DFT results

Electron carriers in strontium yttrium gallium oxide Sr₆Y₂Ga₄O₁₅ (C2) was studied in r²SCAN + SOC, where its Seebeck coefficient α for a doping density of 1e+18/cm³ at 600 K equals -473 uV/K, its Seebeck coefficient α for a doping density of 1e+19/cm³ at 600 K equals -278 uV/K and its Seebeck coefficient α for a doping density of 1e+20/cm³ at 600 K equals -110 uV/K.

Within r²SCAN+U, BiMnO(PO₄) (P1̄) (remark: without LO-TO splitting) is found to have a maximum zone-center phonon frequency (no LO-TO splitting) of 1049 1/cm.

Within r²SCAN+U, the calcium aluminum molybdenum oxide Ca₂AlMoO₆ (P2₁/c) is found to have a V_zz at the Ca nucleus of -2.22 ×10²¹ V/m², a η_Q(Ca) of 0.24, a magnitude of the Ca quadrupole coupling constant of 2.19 MHz, a maximum calcium nuclear quadrupole resonance (NQR) frequency of 0.467 MHz, a V_zz at the Al nucleus of 1.53 ×10²¹ V/m² and a η_Q(Al) of 0.26.

the uranium cobalt silicide UCo₅Si₃ (P4/mmm) ((001) plane strained biaxially by +2.25%) was studied in r²SCAN-L, where its magnetic moment per atom equals 0.76 μ_B/atom.